Simulation summary

Compound  Symmetry  System  Theory  Remark  Result
tetragonal MnCo2InC  P4/mmm  -  DFT (r2SCAN)  -  shear modulus of elasticity 79.6 GPa; Young's modulus (Y) 201 GPa; Poisson's ratio σ 0.26; volumetric mass density 8.24 g/cc; bulk modulus 138 GPa; universal anisotropy 0.25
trigonal Ca3Au2Zn2P4  P-3m1  -  DFT (r2SCAN)  -  heat of formation -0.92 eV/atom
β-Si3N4  P63/m  O on N's site  PBE0  the host may rearrange around O_N(-1)  metastable charge-state transition level (0/-) referenced to the VBM 4.14 eV
monoclinic Ba2YAlO5  P21/m  -  r²SCAN+U ΔSCF, scaled to measurement  -  est. first 4f-to-5d transition energy of Ce(III) in absorption 2.83 eV
orthorhombic CaMnOSe  Cmc21  -  DFT (r2SCAN)  -  vibrational Helmholtz energy A_vib at 50 K 41 meV per atom; vibrational Helmholtz energy A_vib at 100 K 38 meV per atom; vibrational Helmholtz energy A_vib at 200 K 21 meV per atom; vibrational Helmholtz energy A_vib at 298 K -4 meV per atom; vibrational Helmholtz energy A_vib at 600 K -125 meV per atom; vibrational Helmholtz energy A_vib at 1000 K -343 meV per atom
rhombohedral ordered La2AgIn0.5Al0.5  R-3m  -  DFT (r2SCAN)  -  ρλ along the worst axis 32.7 ×10⁻¹⁶ Ω m²; degree of spin polarization of the current -23 %
Ga2BAs3  I-4m2  +3% biaxial strain in the (001) plane, other dimensions held  DFT (r2SCAN)  -  strain-induced change in total energy 20.55 meV per atom; avg. in-plane stress (+ = tension) 5.252 GPa
Zr2AsN  P4/mmm  (110) surface, 10.1 Å film  PET-OMat-S (machine-learned potential)  -  E_surf -0.28 J/m²
cubic RuBe4Si  F-43m  -  DFT (r2SCAN)  -  heat of formation -0.38 eV/atom
rhombohedral CdGaSbTe  R3m  -  optB88-vdW  -  cell volume per atom 33.5 Å3/atom
orthorhombic CoBiTe  Pmn21  -  DFT-PBEsol  -  heat of formation -0.15 eV/atom
rhombohedral Ta2GaC(01-12) surface  R3m  top layer Ga, then Ta  DFT (r2SCAN)  -  work function φ 4.05 eV
fluorite-type PtGa2  -  -  DFT (r2SCAN)  -  number of electrons in occupied 5d states per Pt atom 8.9; centre of gravity of the occupied Pt 5d states with respect to the Fermi energy -4.04 eV; number of electrons in occupied 4s states per Ga atom 1.1; centre of gravity of the occupied Ga 4s states with respect to the Fermi energy -6.86 eV; number of electrons in occupied 4p states per Ga atom 2.0; centre of gravity of the occupied Ga 4p states with respect to the Fermi energy -4.05 eV
triclinic C16H10Cl4O6Zn  P-1  -  r²SCAN+rVV10  -  cell volume per atom 11.7 Å3/atom
tetragonal Ca3ZnSn2  P4/mmm  -  SevenNet-l3i5 (machine-learned potential)  without LO-TO splitting  maximum zone-center phonon frequency (no LO-TO splitting) 150 cm⁻¹
tetragonal Mo2CrB2  P4/mbm  -  DFT (r2SCAN)  -  maximum spin moment within an atomic sphere 1.10 μ_B; total energy of the lowest non-AM ordering minus that of the lowest AM ordering -16 meV per magnetic atom